DFT results

Compound & Symmetry & System & Method & Result & expt. \\
\hline
SrRhSn & P4/nmm & - & PBEsol+DMFT & electronic specific-heat coefficient γ 7.176 mJ/(mol K²) & - \\
copper nickel selenide Cu₃Ni₃Se₈ & R3̄m, no. 166 & - & DFT-r2SCAN & distance to the convex hull 26 meV atom⁻¹; cohesion energy 3.55 eV/atom; electronic DOS g(E_F) 0.55 per eV per atom; Sommerfeld parameter γ from the bare DOS at E_F 18.2 mJ/(mol K²); density 6.41 g/cm3 & - \\
zinc chromium selenide ZnCr₅Se₈ & F4̄3m, no. 216 & - & DFT-r2SCAN & heat capacity C_v at 50 K 92 J/(mol K); heat capacity C_v at 100 K 216 J/(mol K); heat capacity C_v at 200 K 304 J/(mol K); heat capacity C_v at 298 K 328 J/(mol K); heat capacity C_v at 600 K 343 J/(mol K); heat capacity C_v at 1000 K 347 J/(mol K) & - \\
barium copper arsenide Ba₂Cu₃As₄ & Ibam, no. 72 & - & DFT-r2SCAN & distance to the convex hull 0.0 meV atom⁻¹; cohesion energy 3.72 eV/atom; electronic DOS g(E_F) 0.29 per eV per atom; Sommerfeld parameter γ from the bare DOS at E_F 6.12 mJ/(mol K²); density 6.36 g/cm3 & - \\
O₂Se & P2₁2₁2₁, no. 19 & - & a learned potential, harmonic, on a structure that the potential relaxed and DFT didn't & ω_upper/ω_lower of the lowest phonon gap (MLIP, 1 if none) 1.1; vibrational zero-point energy calculated with a machine learning force field 69.1 meV atom⁻¹; harmonic lattice entropy at 298 K from ML force field phonons 67.5 J/(mol K) & O2Se (P42/mbc): standard entropy 15.94 cal/(mol K) (298 K) \\
titanium nickel germanide Ti₅Ni₂Ge & I4/mcm, no. 140 & - & DFT-r2SCAN & distance to the convex hull 69 meV atom⁻¹; cohesion energy 4.96 eV/atom; electronic DOS g(E_F) 0.95 per eV per atom; Sommerfeld parameter γ from the bare DOS at E_F 17.84 mJ/(mol K²); density 5.91 g/cm3 & - \\
MoO₆RbSe & P312, no. 149 & under uniaxial strain of +2% in the [112̄0] direction & PBEsol+DMFT & electronic specific-heat coefficient γ 5.274 mJ/(mol K²) & - \\
NiAg3O6 & Cmmm & - & PBEsol+DMFT & electronic specific-heat coefficient γ 3.17 mJ/(mol K²) & - \\
anti-rutile NTi₂ & - & - & PBEsol+DMFT & electronic specific-heat coefficient γ 4.140 mJ/(mol K²) & - \\
thorium osmium chloride Th₆OsCl₁₅ & Im3̄m, no. 229 & - & r²SCAN+rVV10 & distance to the convex hull 1 meV atom⁻¹; cohesion energy 5.27 eV/atom; electronic DOS g(E_F) 0.33 per eV per atom; Sommerfeld parameter γ from the bare DOS at E_F 16.9 mJ/(mol K²); density 5.00 g/cm3; formation energy with SOC -2.248 eV/atom & - \\
BaMgGe2 & Pnma & - & DFT-r2SCAN & distance to the convex hull 49 meV atom⁻¹; cohesion energy 3.41 eV/atom; electronic DOS g(E_F) 0.17 per eV per atom; Sommerfeld parameter γ from the bare DOS at E_F 1.60 mJ/(mol K²); density 4.92 g/cm3 & - \\
manganese chromium selenide Mn₃Cr₃Se₈ & R3̄m, no. 166 & - & DFT-r2SCAN & distance to the convex hull 13 meV atom⁻¹; cohesion energy 3.75 eV/atom; electronic DOS g(E_F) 0.18 per eV per atom; Sommerfeld parameter γ from the bare DOS at E_F 6.0 mJ/(mol K²); density 5.17 g/cm3 & - \\